Formula & Space group & Theory & Remark & Result \\
\hline
Mn$_4$FeCo$_3$ & Pmmm, No. 47 & BEEF-vdW & another spin order may be lower & magnetic moment per formula unit 15.10 μB \\
Fe$_3$CoNi$_6$ & P2$_1$/m, No. 11 & r²SCAN & - & net magnetic moment 14.95 μB per formula unit \\
Ni(IO3)2 & P21 & r²SCAN+rVV10 & - & total magnetic moment 0.00 μB/formula unit \\
Co$_6$Cu$_3$AlIn$_2$ & C2/m, No. 12 & r²SCAN & another spin order may be lower & net magnetic moment 9.63 μB per formula unit \\
LiVF$_3$ & R$\bar{3}$m, No. 166 & r²SCAN & - & total magnetic moment 0.00 μB/formula unit \\
Ge$_3$Si & P$\bar{4}$m2, No. 115 & r²SCAN & - & total magnetic moment 0.00 μB/formula unit \\
Fe3Sn2 & R-3m & GGA-PBEsol & - & total spin moment 5.98 μB per formula unit \\
MnCoZn2 & I4/mmm & LDA & other calculations of this phase find no net moment & total spin moment per formula unit 4.43 μB \\
CoAgCu$_2$ & P2/m, No. 10 & GGA-PBEsol & another spin order may be lower & magnetic moment 1.42 μB/formula unit \\
NaLiMg2Cl6 & R3 & r²SCAN & - & magnetic moment 0.00 μB per formula unit \\
FeWB$_4$ & Immm, No. 71 & r²SCAN & another spin order may be lower & magnetic moment 3.85 μB per formula unit \\
LuCeSn$_6$ & P4/mmm, No. 123 & GGA-PBE & another spin order may be lower & total spin moment 0.84 μB per formula unit \\